formula  space group  method  result
Na₄MnOF₄  P4/nmm  r2SCAN+U  theoretical density 3.37 g/cm3; E_hull (compound itself excluded from the hull) 24 meV/atom
CeReB₂  Pnma  DFT-r2SCAN  theoretical density 11.08 g/cm3; E_hull (compound itself excluded from the hull) 26 meV/atom; cohesive energy per atom 6.46 eV atom⁻¹; electronic DOS g(EF) 0.74 per eV per atom
BeBO₂Br  P2₁  r2SCAN+rVV10  theoretical density 2.69 g/cm3; E_hull (compound itself excluded from the hull) 79 meV/atom; cohesive energy per atom 5.66 eV atom⁻¹
Ba₇SrTi₈O₂₄  R3m  r2SCAN+rVV10  theoretical density 5.93 g/cm3; E_hull (compound itself excluded from the hull) 2 meV/atom; cohesive energy per atom 6.62 eV atom⁻¹
NiPdCu₂  Fm3̄m  DFT-r2SCAN  theoretical density 9.98 g/cm3; cohesive energy per atom 4.09 eV atom⁻¹; electronic DOS g(EF) 0.74 per eV per atom
CaMg₃Ni₂H₈  C2/c  r2SCAN+rVV10  theoretical density 2.80 g/cm3; E_hull (compound itself excluded from the hull) 37 meV/atom; cohesive energy per atom 2.94 eV atom⁻¹
HfVF₈  Cccm  r2SCAN+rVV10  theoretical density 4.71 g/cm3; E_hull (compound itself excluded from the hull) 27 meV/atom; cohesive energy per atom 5.47 eV atom⁻¹
As2OI4  P-1  r2SCAN+D4  theoretical density 4.38 g/cm3; E_hull (compound itself excluded from the hull) 57 meV/atom